When GaTl2Cl9 in C2221, #20 is calculated with r²SCAN+rVV10, the unit cell volume is 1402 Å³, the number of formula units Z is 4 and the volume per atom is 29.20 Å³.
We ran r²SCAN on Th2Sb in I4/mcm and found that its unit cell volume is 373.2 Å³, its number of formula units Z is 4 and its volume per atom is 31.10 Å³.
When KHCl2 in R-3m, #166 is calculated with PET-OMat-S+D3(BJ) (machine-learned potential), the unit cell volume (hexagonal axes) is 365.3 Å³ and the number of formula units Z is 3.
We ran r²SCAN on RuCo6Cr5 in Cmmm, #65 and found that its cell volume is 281.0 Å³ and its number of atoms in the cell is 24.
We ran r²SCAN on Zr4CN2 in I-4m2 and found that its volume of the unit cell (Z = 2) is 199.2 Å³.
We ran LDA+U on Al5PdTb in P4/mmm, #123 and found that its volume of the conventional unit cell (7 atoms) is 123.1 Å³.
We ran GGA-PBEsol on ordered Cs0.5Li0.5Se in P63/mmc, #194 and found that its cell volume is 245.0 Å³ and its number of atoms in the cell is 8.
We ran r²SCAN+rVV10 on Zn2Hg in Fd-3m, #227 and found that its conventional cell volume is 405.6 Å³ and its number of atoms in the cell is 24.
When AlPtLaO6 in P312, #149 is calculated with GGA-PBEsol, the volume of the unit cell is 115.2 Å³ and the number of atoms in the cell is 9.
When RuTi3 in P4/mmm, #123 is calculated with r²SCAN+SOC, the unit cell volume is 63.13 Å³ and the number of atoms in the cell is 4.
When gallium sesquitelluride (Ga2Te3) in Cc, #9 is calculated with AM05, the unit-cell volume (Z = 4) is 631.2 Å³ and the volume per atom is 31.56 Å³.
When Ta2WZn in P4/mmm is calculated with r²SCAN+SOC, the unit cell volume is 65.54 Å³ and the number of formula units Z is 1.
When Ga4Ba in I4/mmm, #139 is calculated with GGA-PBEsol, the unit cell volume is 217.4 Å³, the number of formula units Z is 2 and the volume per atom is 21.74 Å³.
We ran r²SCAN+SOC on AuCu2Na3C6 in C2/m, #12 and found that its unit-cell volume is 415.6 Å³, its number of atoms in the cell is 24 and its volume per atom is 17.32 Å³.
We ran MEAM (force field) on wurtzite AlN in P63mc and found that its volume of the unit cell is 41.76 Å³, its number of atoms in the cell is 4 and its volume per atom is 10.44 Å³.
We ran r²SCAN on GaRhY in Pnma, #62 and found that its conventional cell volume is 226.0 Å³ and its number of atoms in the cell is 12.
When PtRuMoW in Pmmm, #47 is calculated with r²SCAN, the conventional cell volume is 59.48 Å³ and the number of atoms in the cell is 4.
We ran GGA-PBEsol on VLiF4 in I41/a, #88 and found that its volume of the conventional unit cell (24 atoms) is 227.5 Å³.
When Al5Rh3 in P-6m2, #187 is calculated with r²SCAN, the unit cell volume (Z = 1) is 116.2 Å³.
We ran GGA-PBEsol on chalcopyrite MgSiSb2 and found that its conventional cell volume is 480.0 Å³ and its number of formula units Z is 4.
When Ag3Na2CsP2 in C2/m, #12 is calculated with GGA-PBEsol, the unit cell volume (16 atoms) is 382.1 Å³.
When Y2Sr2Se5 in Cmcm, #63 is calculated with r²SCAN, the unit cell volume (36 atoms) is 1043 Å³ and the volume per atom is 28.98 Å³.
When CeHPo in P-6m2 is calculated with r²SCAN, the unit-cell volume (Z = 1) is 70.35 Å³.
We ran r²SCAN on NaTaS2 in P63/mmc and found that its unit cell volume (8 atoms) is 141.2 Å³.